DFT (PBEsol) run on lead cadmium sulfide Pb2CdS3 (space group I4/mmm) finished: volume of the unit cell (12 atoms) = 287.9 Å³
revTPSS run on anatase TiO2 (space group I41/amd) finished: volume of the unit cell = 139.8 Å³, number of atoms in the cell = 12
PET-OMat-S (machine-learned potential) run on Co-Ag-Cu-Ru compound Co2Ag2CuRu (space group C2/m) finished: volume of the unit cell = 339.8 Å³, number of formula units Z = 4
WC run on silver scandium tin oxide AgScSnO4 (space group I-4) finished: volume of the unit cell (Z = 2) = 247.2 Å³, volume per atom = 17.66 Å³
PET-MAD-S 1.6+D3(BJ) (machine-learned potential) run on C8H16N2O8S2 (space group P-1) finished: volume of the unit cell = 319.5 Å³, number of atoms in the cell = 36
DFT (PBEsol) run on gadolinium vanadium oxide GdVO4 (space group P4/nbm) finished: volume of the unit cell (12 atoms) = 142.2 Å³
r2SCAN meta-GGA run on Ta-Fe-Pd compound TaFePd6 (space group P4/mmm) finished: volume of the unit cell (Z = 1) = 118.5 Å³
PET-OMat-S (machine-learned potential) run on cadmium mercury selenide Cd5Hg2Se7 (space group R3m) finished: volume of the unit cell (hexagonal axes) = 1267 Å³, number of formula units Z = 3
r²SCANh run on calcium mercury molybdenum oxide Ca7HgMo8O32 (space group I-4) finished: volume of the unit cell = 1237 Å³, number of atoms in the cell = 96, volume per atom = 12.89 Å³
r2SCAN meta-GGA run on calcium rhodium indium germanide Ca2Rh4InGe3 (space group P-4m2) finished: volume of the unit cell (10 atoms) = 185.4 Å³, volume per atom = 18.54 Å³
r2SCAN meta-GGA run on TmNiB4 (space group Pbam) finished: volume of the unit cell (24 atoms) = 223.7 Å³
r2SCAN meta-GGA run on Cs1 K1 Li2 Se4 Zr1 (space group P2) finished: volume of the unit cell (9 atoms) = 279.2 Å³
MACE-MPA-0 (machine-learned potential) run on indium lead iron chloride In2PbFeCl6 (space group R-3) finished: volume of the unit cell (hexagonal axes) = 882.4 Å³, number of formula units Z = 3
r2SCAN meta-GGA run on bismuth osmium oxide BiOsO4 (space group C2/c) finished: volume of the unit cell (Z = 4) = 303.8 Å³
PET-OMAD-S (machine-learned potential) run on LiTaOsSn (space group F-43m) finished: volume of the unit cell = 248.7 Å³, number of atoms in the cell = 16
rVV10 run on chromium bromide CrBr2 (space group Cmc2_1) (remark: not the ground state) finished: volume of the unit cell (Z = 4) = 324.9 Å³